Cr dissolved in Ru by r²SCAN → concentration coefficient of the stacking fault energy (SFE) -9.797 mJ/m² per at.%, γ_SFE (pure host metal) 702.062 mJ/m², volume change per dissolved impurity atom -0.998 Å3
Cs2SrMgF6 (P4/mmm) by HSE → calculated bandgap energy 8.60 eV
H2I4LaY (P-6m2, #187) by r2SCAN+rVV10 shifted to the HSE06 gap → refractive index for 589 nm light polarised normal to the c axis 2.35, n (E ∥ c, λ = 589 nm) 2.33
AlLa3S7Zn (P6_3, #173), Zr atom occupying a La lattice site by r2SCAN with HSE06 band edges (remark: further charges may be stable) → (1+/0) level relative to the valence band maximum 2.30 eV, (1+/0) level's depth below the conduction band minimum 1.02 eV
Ra2Sn (010) surface (Pnma, #62) by r²SCAN → surface formation energy 0.47 J/m^2
AgHf2Ti (P4/mmm, #123) by DFT-LDA → cell volume per atom 18.2 Å^3/atom
MgTe4Zn3 (102) surface (I-42m, #121) by r2SCAN+rVV10 → surface formation energy 0.44 J/m^2
VFe2Ni5 (Fmm2) by r²SCAN → mean Bader atomic volume of vanadium 9.5 Å3, mean Bader atomic volume of iron 10.7 Å3, mean Bader atomic volume of nickel 11.7 Å3
BaAuO2 (C2/m) by GGA-PBEsol (remark: without LO-TO splitting) → highest phonon wavenumber at q = 0 (without LO–TO splitting) 587 1/cm
Ca5O6Sr (C2/m, #12), 600 K by r²SCAN → intragrain lattice thermal conductivity along a for a grain size of 100 nm 3.3 W/(m·K), lattice contribution to the thermal conductivity along b within one grain of size 100 nm 3.0 W/(m·K), lattice thermal conductivity κ_L of an individual 100 nm crystallite along the c axis 3.4 W/(m·K)
CoNiRhV (Pmmm, #47) by r²SCAN → absorptive part of the interband relative permittivity at 0.5 eV 47, absorptive part of the interband relative permittivity at 0.75 eV 51, absorptive part of the interband relative permittivity at 1 eV 52, absorptive part of the interband relative permittivity at 1.25 eV 56, absorptive part of the interband relative permittivity at 1.5 eV 60, absorptive part of the interband relative permittivity at 2 eV 51
B2CoIrN2Y2 (P-4m2, #115) by r²SCAN → mean imaginary part of the interband dielectric function from 800 to 2500 nm 22
ScZr2Si2 (P4/mbm) by r²SCAN → modulus of rigidity (G) 89.6 GPa, Young modulus 217 GPa, Poisson's ratio 0.21, volumetric mass density 5.01 g/cm^3, inverse volume compressibility 125 GPa, universal anisotropy index A^U 0.25
MgNa2Sn (0001) surface (P6_3/mmc, #194), top layer Na, then MgSn, from the bulk band edges by HSE → surface electron affinity (EA) 2.14 eV
UFeAl (Amm2) by r²SCAN → volumetric mass density 10.24 g/cm^3, E_hull (compound itself excluded from the hull) 117 meV atom⁻¹, atomisation energy per atom 4.68 eV atom⁻¹, density of states at the Fermi level 1.12 per eV per atom
CdTa2O6 (Pnma) by r²SCAN → calculated bandgap energy 4.02 eV
CFe2SiY (Cmcm, #63) by r²SCAN (remark: metallic, and in good metals electrons carry most of the heat) → B/G ratio 1.71, compressional wave velocity 6.55 km s⁻¹, speed of sound (transverse waves) 3.75 km s⁻¹, Debye sound velocity v_D 4.17 km s⁻¹, Debye temp. 521 K, lower limit of lattice thermal conductivity 1.4 W/(m·K)
amorphous B45N45H10 at 2.559 g/cm³ by r2SCAN+rVV10 (remark: a learned potential made the glass) → optical relative permittivity ε_opt 4.48, static relative permittivity 7.45
BaBiSc (I4/mmm, #139) by r2SCAN+rVV10 → stiffness matrix element C11 66.8 GPa, stiffness matrix element C12 28.5 GPa, stiffness matrix element C13 19.9 GPa, stiffness matrix element C33 72.3 GPa, stiffness matrix element C44 12.1 GPa, stiffness matrix element C66 39.9 GPa
NaAgSnBr6 (P312) by r2SCAN+rVV10 → occupation n_4d per Ag atom 9.9, centroid of the occupied Ag 4d PDOS (E_VBM = 0) -2.02 eV, occupation n_5s per Sn atom 1.2, centroid of the occupied Sn 5s PDOS (E_VBM = 0) -8.28 eV, occupation n_5p per Sn atom 1.9, occupation n_4p per Br atom 5.4
CMgSc2Zr (P4/mmm, #123) by r²SCAN → minimum scandium–carbon bond distance d_min 2.29 Å, minimum zirconium–carbon bond distance d_min 2.32 Å, minimum magnesium–zirconium bond distance d_min 3.24 Å
AuCu2In (P4/mmm, #123) by r²SCAN → volumetric mass density 11.84 g/cm^3, average nearest-neighbor distance ⟨d_NN⟩ 2.754 Å, unit-cell parameter a 4.076 Å, unit-cell parameter c 3.704 Å, Cu-site bond length averaged over the 12 nearest neighbours 2.797 Å
C4H4As8 (P21/c) by rVV10 → As-site bond distance averaged over the first neighbor shell 2.394 Å
C13H14Cl2CoN2 (Imm2) by r2SCAN+rVV10 and HSE06 (remark: signs depend on the cell's orientation) → piezoelectric coefficient e15 0.01 C/m², piezoelectric coefficient e24 0.12 C/m², piezoelectric coefficient e31 0.05 C/m², piezoelectric coefficient e32 0.04 C/m², piezoelectric coefficient e33 0.12 C/m²